orthorhombic Y<sub>2</sub>RuSi (Amm2) by PET-OMAD-S (machine-learned potential) → unit cell volume (8 atoms) 169.6 Å³
trigonal CaBe<sub>2</sub>P<sub>2</sub> (P-3m1) by r2SCAN+rVV10 → unit-cell volume 79.78 Å³, number of formula units Z 1
rhombohedral Fr<sub>3</sub>(B<sub>12</sub>H<sub>12</sub>)At (R-3m) by DFT-r2SCAN → cell volume V (hexagonal axes, Z = 3) 1288 Å³, volume per atom 15.33 Å³
tetragonal LiAuI<sub>2</sub> (P4<sub>2</sub>22) by r2SCAN+rVV10 → cell volume V (8 atoms) 263.7 Å³
trigonal PbRuPAs (P3m1) by WC → conventional cell volume (4 atoms) 92.03 Å³
rhombohedral KLaO<sub>2</sub> (R-3m) by DFT-r2SCAN → cell volume V (hexagonal axes) 223.1 Å³, number of atoms in the cell 12, volume per atom 18.59 Å³
tetragonal LaIr<sub>2</sub>AlSi (P4/nmm) by DFT-PBE → unit-cell volume (Z = 2) 183.4 Å³
Li2CdSiSe2STe (Cm) by DFT-PBEsol → unit-cell volume 381.4 Å³, number of atoms in the cell 16, volume per atom 23.84 Å³
tetragonal RbLiMgF<sub>4</sub> (P4/mmm) by DFT (LDA) → unit-cell volume 97.17 Å³, number of atoms in the cell 7, volume per atom 13.88 Å³
wurtzite GaN (P63mc) by WC → unit cell volume (4 atoms) 47.27 Å³, volume per atom 11.82 Å³
monoclinic C<sub>2</sub>HCl<sub>5</sub> (P2<sub>1</sub>/c) by rVV10 → cell volume (32 atoms) 637.4 Å³
monoclinic La<sub>3</sub>Ni<sub>3</sub>Ge (C2/m) by DFT-r2SCAN → conventional cell volume (Z = 4) 611.8 Å³
Na2CrF4 (P21/c) by DFT-PBEsol → conventional cell volume 180.1 Å³, number of formula units Z 2
cubic Er<sub>4</sub>CuS<sub>3</sub> (Pm-3m) by DFT-r2SCAN → volume of the unit cell (8 atoms) 166.0 Å³
cubic MgCr<sub>2</sub>Se<sub>4</sub> (Fd-3m) by DFT-r2SCAN → volume of the unit cell (56 atoms) 1231 Å³
orthorhombic RuAsN (Pmn2<sub>1</sub>) by MACE-MPA-0 (machine-learned potential) → volume of the unit cell (Z = 2) 77.57 Å³
tetragonal FeCo<sub>2</sub>Ir<sub>2</sub>ZnGa<sub>2</sub> (P4mm) by DFT-PBEsol → unit cell volume 99.11 Å³, number of atoms in the cell 8, volume per atom 12.39 Å³
orthorhombic BaSrZrSnO<sub>6</sub> (Pmmm) by MACE-MPA-0 (machine-learned potential) → cell volume V 146.7 Å³, number of formula units Z 1, volume per atom 14.67 Å³
NaZr3Te6 (P-3m1) by optB86b-vdW → cell volume (Z = 1) 290.1 Å³, volume per atom 29.01 Å³
orthorhombic Sc<sub>3</sub>ZnC (Imma) by DFT-r2SCAN → unit cell volume 357.8 Å³, number of formula units Z 4
monoclinic Cs<sub>6</sub>IBr<sub>5</sub> (C2/m) by r2SCAN+rVV10 → unit cell volume 1166 Å³, number of formula units Z 2
cristobalite-type boron arsenate by DFT-HSE06 → unit cell volume 140.3 Å³, number of atoms in the cell 12
tetragonal Lu<sub>4</sub>ZrAg<sub>5</sub> (P4/mmm) by HSE12s → volume of the unit cell (Z = 1) 225.5 Å³, volume per atom 22.55 Å³
monoclinic CdZnCl<sub>4</sub> (P2/m) by r2SCAN+rVV10 → unit cell volume 295.4 Å³, number of formula units Z 2